First-principles data

CuAgIn4Sb2Se4 (C222) / DFT-PBEsol / cell volume 684.3 Å³ / number of formula units Z 2
Ti2Al5Ge (Cmmm) / DFT-r2SCAN / unit cell volume 248.8 Å³ / number of atoms in the cell 16 / volume per atom 15.55 Å³
Pt4PdAu (P4/mmm) / DFT-PBEsol / unit cell volume 91.37 Å³ / number of formula units Z 1
CuNb3O8 (C2/c) / r2SCAN+D3(BJ) / unit cell volume (48 atoms) 549.6 Å³ / volume per atom 11.45 Å³
TiFeBe4 (P-6m2) / DFT-r2SCAN / conventional cell volume 61.68 Å³ / number of atoms in the cell 6 / volume per atom 10.28 Å³
In2PSb (R-3m) / DFT-PBE / unit-cell volume (hexagonal axes) 300.5 Å³ / number of formula units Z 3 / volume per atom 25.04 Å³
ScHfSn (P63/mmc) / DFT-r2SCAN / unit cell volume 129.8 Å³ / number of atoms in the cell 6 / volume per atom 21.63 Å³
BaLuIn2 (P4/mmm) / DFT-HSE06 / volume of the conventional unit cell 124.8 Å³ / number of formula units Z 1
AlIn2GaO6 (R3) / MACE-MPA-0+D3(BJ) (machine-learned potential) / volume of the unit cell (hexagonal axes) 328.9 Å³ / number of formula units Z 3 / volume per atom 10.96 Å³
BaSrBiInS5 (Cmc21) / DFT-PBEsol / conventional cell volume (36 atoms) 915.6 Å³
stannite-type Cu2ZnSnSe4 / SevenNet-l3i5 (machine-learned potential) / volume of the unit cell 382.4 Å³ / number of formula units Z 2
Cu2In4SbAsTe4 (C222) / DFT-PBEsol / conventional cell volume (Z = 2) 724.4 Å³
HfCuAl (Immm) / DFT-PBEsol / unit cell volume (Z = 4) 192.7 Å³
LaPdPb (P-62m) / DFT-r2SCAN / unit cell volume (9 atoms) 225.4 Å³
CoNi3Ge2 (P4mm) / DFT-r2SCAN / cell volume (6 atoms) 71.61 Å³
V3Mn4Ga (R-3m) / DFT-r2SCAN / volume of the conventional unit cell (hexagonal axes) 325.9 Å³ / number of atoms in the cell 24 / volume per atom 13.58 Å³